Computed values

Task: estimate the PBEsol result for AgYSeS in P3m1 (+1% isotropic strain within the (0001) plane).
Answer: lowest q = 0 optical phonon frequency ν_opt (minus sign if imaginary) 15.63 cm⁻¹, direction-averaged optical dielectric constant 8.076, mean long-wavelength refractive index 2.842 and Δn (n_e − n_o) -0.085

Q: What does PBEsol give for the Ta-Co-Cu compound Ta2Co3Cu in R-3m?
A: The lowest q = 0 optical phonon frequency ν_opt (minus sign if imaginary) is -83.11 cm⁻¹.

Task: estimate the PBEsol result for ZnIn3AsTe4 in P1.
Answer: lowest q = 0 optical phonon frequency ν_opt (minus sign if imaginary) 53.25 cm⁻¹

Q: What does r²SCAN give for Cd4BeS4Se in R3m?
A: The lowest q = 0 optical phonon frequency ν_opt (minus sign if imaginary) is 24.82 cm⁻¹.

Task: estimate the r²SCAN result for magnesium metaphosphate in P-31m (using the MgAs2O6 cell parameters).
Answer: lowest q = 0 optical phonon frequency ν_opt (minus sign if imaginary) 192.5 cm⁻¹

Q: What does PET-OMat-S (machine-learned potential) give for YBa2AsO6 in Fm-3m?
A: The lowest q = 0 optical phonon frequency ν_opt (minus sign if imaginary) is 114.4 cm⁻¹, the average lattice thermal conductivity at 300 K is 6.423 W m⁻¹ K⁻¹ and the orientation-averaged phonon thermal conductivity at 300 K for isotopically pure material is 6.442 W m⁻¹ K⁻¹.

Q: What does PBEsol give for the cadmium silver chloride CdAgCl3 in P-31m (using the MgAgCl3 cell parameters)?
A: The lowest q = 0 optical phonon frequency ν_opt (minus sign if imaginary) is 25.98 cm⁻¹, the direction-averaged optical dielectric constant is 4.160, the mean long-wavelength refractive index is 2.039 and the Δn (n_e − n_o) is -0.109.

Q: What does PBEsol0+SOC give for ordered Cs0.5Rb0.5CdP in P4mm (+1.6% isotropic strain within the (001) plane)?
A: The lowest q = 0 optical phonon frequency ν_opt (minus sign if imaginary) is 63.13 cm⁻¹.

Task: estimate the PBEsol result for ZrCu2In in Fm-3m.
Answer: lowest q = 0 optical phonon frequency ν_opt (minus sign if imaginary) 133.7 cm⁻¹

Task: estimate the r²SCAN result for the Zr-Au-Zn compound ZrAuZn in I4mm.
Answer: lowest q = 0 optical phonon frequency ν_opt (minus sign if imaginary) 116.7 cm⁻¹

Task: estimate the r²SCAN result for ordered MgSiP0.5Sb0.5As in C2 (+1.5% isotropic strain within the (001) plane).
Answer: lowest q = 0 optical phonon frequency ν_opt (minus sign if imaginary) 81.88 cm⁻¹

Q: What does HSE12s give for the Nb-Pt-Al compound Nb6PtAl in Pm-3?
A: The lowest q = 0 optical phonon frequency ν_opt (minus sign if imaginary) is 39.82 cm⁻¹.

Task: estimate the r²SCAN result for GaB3N3As in R3m.
Answer: lowest q = 0 optical phonon frequency ν_opt (minus sign if imaginary) 99.22 cm⁻¹

Q: What does EAM (force field) give for Al3NiPtCuZr3 in P-6?
A: The lowest q = 0 optical phonon frequency ν_opt (minus sign if imaginary) is 73.31 cm⁻¹.

Q: What does PBEsol give for ordered Cd0.4Zn0.6S0.4Se0.6 in Imm2 (+1.5% (001) biaxial strain, out-of-plane dimension fixed)?
A: The lowest q = 0 optical phonon frequency ν_opt (minus sign if imaginary) is 37.72 cm⁻¹.

Q: What does PBEsol give for the niobium tungsten ruthenium carbide NbW3RuC5 in P3m1?
A: The lowest q = 0 optical phonon frequency ν_opt (minus sign if imaginary) is 95.67 cm⁻¹, the ρ_ph(300 K) in the ab plane is 28.80 μΩ cm, the c-axis ρ_e-ph at 300 K is 172.7 μΩ cm, the λ is 0.230 and the conduction-electron mean free path at 300 K is 6.729 nm.